DFT results

ZrPtS₃Te in P3m1 was studied in DFT-PBEsol (remark: doubtful: it includes the strain energy of another functional's geometry), where its ΔHf equals -0.87 eV atom⁻¹.